Computed values

manganese tantalum oxide (Mn4Ta2O9) (No. 165), (01-12) surface, on: anion by r2SCAN+U -> H adsorption energy at an anion site -0.24 eV